{"compound": "MgLaLuSiO6", "space_group": "R3, rhombohedral", "method": "r2SCAN+D3(BJ)-ATM", "remark": "doubtful: it includes the strain energy of another functional's geometry", "energy of mixing from MgLa2SiO6 and MgLu2SiO6 in the R-3 structure [meV/atom]": 26.96}